Calculated properties

Zn3SeS2 (space group Cc), S on Zn's site, site 4a at 0.02 0.41 0.01, in the growth that favours it most / r2SCAN with HSE06 band edges / formation energy in the +2 charge state with the Fermi level at the valence band maximum: 2.01 eV / formation energy in the +1 charge state with the Fermi level at the valence band maximum: 2.10 eV / formation energy in the 0 charge state with the Fermi level at the valence band maximum: 2.78 eV / formation energy in the -1 charge state with the Fermi level at the valence band maximum: 4.53 eV / formation energy in the -2 charge state with the Fermi level at the valence band maximum: 6.54 eV
Ag₂CdSiSe₃S (space group Cm, monoclinic), In atom occupying a Cd lattice site (InCd), under the most favorable growth conditions for the defect / r2SCAN+rVV10 with HSE06 band edges / formation energy in the +1 charge state with the Fermi level at the valence band maximum: -0.31 eV / formation energy in the -1 charge state with the Fermi level at the valence band maximum: 2.12 eV